| crystal | space group | theory | me*[100] [m₀] |
|---|---|---|---|
| CaV2(HPO4)(PO4)2 | P21/c | r2SCAN+U | 3.1 |